Simulation summary

Q: What does DFT (r2SCAN) give for Al3 Ta3 Ti2 in Pmmm, #47?
A: The C44 is 94.9 GPa, the C55 is 127 GPa and the C66 is 113 GPa.

Task: estimate the r2SCAN+rVV10 result for Al1 Bi1 O3 in R-3, #148.
Answer: unsigned quadrupole coupling constant (QCC) of Al 1.44 MHz, position of the highest-frequency peak in the aluminum NQR spectrum 0.433 MHz, electric field gradient (EFG) Vzz at oxygen nuclei 7.96 ×10²¹ V/m², EFG asymmetry parameter η at the O site 0.42, unsigned quadrupole coupling constant (QCC) of O 4.92 MHz and position of the highest-frequency peak in the oxygen NQR spectrum 1.43 MHz

Q: What does hybrid DFT (HSE06) give for Bi3 La3 Se1 Te2 Y3 in Cm, #8?
A: The cell volume per atom is 31.6 A^3/atom.

Q: What does r2SCAN with HSE06 band edges give for Te-site I (ITe) in Be4 Se1 Te3 in P-4m2, #115 (2f site at (0.5, 0.5, 0.26))?
A: The (+/-) level relative to the valence band maximum is 2.29 eV and the (+/-) level's depth below the conduction band minimum is 0.34 eV.

Task: estimate the HSE06 with spin–orbit coupling result for holes in SrZnAsF in P4/nmm.
Answer: peak τ-scaled power factor σS²/τ at room temperature under the constraint abs(S) ≥ 100 μV K⁻¹ 16 ×10¹⁰ W/(m K² s)

Task: estimate the DFT (r2SCAN) result for Cu1 Y2 Zr1 in P4/mmm, #123.
Answer: Y 4d orbital occupancy per atom 2.2, band center ε_4d − EF of occupied Y states -1.42 eV, Zr 4d orbital occupancy per atom 3.1, band center ε_4d − EF of occupied Zr states -0.85 eV, Cu 3d orbital occupancy per atom 9.7 and band center ε_3d − EF of occupied Cu states -3.07 eV

Q: What does evGW0@r2SCAN give for In2 Mg1 Se2 Te2 in C2, #5 (biaxial ε∥ = -2.4%, (001) plane)?
A: The calculated bandgap energy is 2.22 eV.

Task: estimate the r2SCAN with HSE06 band edges result for the SiGe(110)–LaSi interface.
Answer: electron Schottky barrier 0.54 eV and hole Schottky barrier 0.50 eV

Q: What does DFT-PBEsol give for As2 Rh2 Sr1 in P21/c, #14?
A: The superconducting critical temperature Tc at μ* = 0.10 is 0.00 K and the superconducting critical temperature Tc at μ* = 0.16 is 0.00 K.

Task: estimate the DFT (r2SCAN) result for InVO4-III.
Answer: single-crystal elastic constant C33 151 GPa, single-crystal elastic constant C44 49.0 GPa and single-crystal elastic constant C66 36.6 GPa

Task: estimate the hybrid DFT (HSE06) result for At1 Na1 in Fm-3m, #225.
Answer: calculated minimum direct band gap 3.41 eV, calculated Eg (with SOC) 2.42 eV and calculated smallest direct gap including spin–orbit coupling (SOC) 2.42 eV

Task: estimate the DFT (r2SCAN) result for Ir1 O6 Pt1 Zn1 in P-31c, #163.
Answer: DOS effective mass md* of the conduction band 8.3 m0, effective density of states at the conduction band edge at room temperature 6e+20 per cm³, energy difference from the first conduction band to the next with the same spin 0.00 eV, effective mass of a hole (m*h) 4.4 m0, hole DOS mass mdh 7.3 m0 and effective density of states in the valence band at room temperature 5e+20 per cm³

Task: estimate the DFT (r2SCAN) result for In1 Ir2 Nb2 Sb1 in I-42d, #122.
Answer: C11 278 GPa, C12 137 GPa, C13 138 GPa, C33 276 GPa, C44 77.7 GPa and C66 78.5 GPa

Q: What does DFT (r2SCAN) give for Ca1 Pt1 Zn3 in Cmcm, #63?
A: The CIE L* is 90, the redness (a*) is -3, the color parameter b* is 7 and the CIE 1976 a,b chroma is 7.

Task: estimate the SevenNet-l3i5 (machine-learned potential) result for La2 Sn2 Zr1 in Immm, #71.
Answer: formation energy -0.59 eV per atom

Q: What does HSE06 with spin–orbit coupling give for holes in cubic Na3SbS4?
A: The largest ratio of power factor to scattering time at room temperature is 13 ×10¹⁰ W/(m K² s), the largest ratio of power factor to scattering time at 600 K is 34 ×10¹⁰ W/(m K² s) and the largest ratio of power factor to scattering time at 900 K is 53 ×10¹⁰ W/(m K² s).